First-principles data

Crystal, Symmetry, Method, Remark, Result
Nb3O7, I-4m2, PBEsol, -, total spin moment 0.00 μB per formula unit
MgMn2B2O6, "P21212, No. 18", r²SCAN+U, -, net moment 0.00 μB/formula unit
copper manganite, "Imma, No. 74", r²SCAN+U, -, net magnetic moment 7.0 μB per formula unit
VTiO3, "R3c, No. 161", PBE+U, other calculations of this phase find no net moment, total magnetic moment per formula unit 3.0 μ_B
Cs2HgSnS4, P21/c, r²SCAN+rVV10, -, magnetic moment 0.00 μB per formula unit
Ge38Sb7PI8, R3, HSEsol, -, net moment 0.00 μB/formula unit
ZnBe2Ni3, "P4/mmm, No. 123", r2SCAN, -, total magnetic moment 0.00 μB per formula unit
Ir3Sn5, P21/c, r2SCAN, -, net magnetic moment 0.00 μB per formula unit
NaScB4, P6/mmm, r2SCAN, -, total magnetization 0.00 μB per formula unit
PuK2Br2Cl4, "C2/m, No. 12", r²SCAN+rVV10, -, total spin moment 4.00 μB per formula unit
CeNaP2Se6, "P21/c, No. 14", PBE+D3, -, total spin moment per formula unit 1.0 μB
Au2CuKS2, "P2/c, No. 13", r2SCAN, -, magnetic moment 0.00 μB per formula unit